Computed values

DFT (r2SCAN) run on Ba2OsC2 (Pnnm) finished: unit-cell volume (10 atoms) = 239.3 Å³
vdW-DF-C09 run on wurtzite indium phosphide (P6_3mc) finished: unit-cell volume = 104.2 Å³, number of atoms in the cell = 4, volume per atom = 26.04 Å³
PBE+rVV10L run on Zn6SeS2Te3 (P31m) finished: unit-cell volume = 298.4 Å³, number of atoms in the cell = 12
DFT (r2SCAN) run on Pd3Pt2Cu6 (R-3m) finished: unit-cell volume (hexagonal axes) = 439.2 Å³, number of formula units Z = 3, volume per atom = 13.31 Å³
r2SCAN+D3(BJ) run on CFN (Pmmn) finished: unit-cell volume (6 atoms) = 98.61 Å³
PET-OMAD-S (machine-learned potential) run on Hf3TiTa4Ge4 (I4mm) finished: unit-cell volume (24 atoms) = 423.8 Å³
DFT (LDA) run on AlBNP (Pmm2) finished: unit-cell volume = 43.33 Å³, number of atoms in the cell = 4
r2SCAN+rVV10 run on BiAl3Te3 (Cmc21) finished: unit-cell volume = 894.9 Å³, number of formula units Z = 4
DFT (r2SCAN) run on Sn2IF3 (C222_1) finished: unit-cell volume = 562.1 Å³, number of atoms in the cell = 24
DFT (PBEsol) run on Pd5Se4 (P2_1/c) finished: unit-cell volume = 328.3 Å³, number of atoms in the cell = 18
DFT (r2SCAN) run on YPaC2 (R-3m) finished: unit-cell volume (hexagonal axes, 12 atoms) = 200.6 Å³
DFT (r2SCAN) run on O1-cobalt dioxide finished: unit-cell volume = 30.69 Å³, number of atoms in the cell = 3